Computed values

1. Cu4TiS4 (I-42m, No. 121): r2SCAN meta-GGA mean Bader charge (Cu) 0.51 e, mean Bader charge (Ti) 1.63 e, mean Bader charge (S) -0.92 e
2. NiS2 (P21/c, No. 14): r²SCAN+rVV10 mean Bader charge (Ni) 0.58 e, mean Bader charge (S) -0.29 e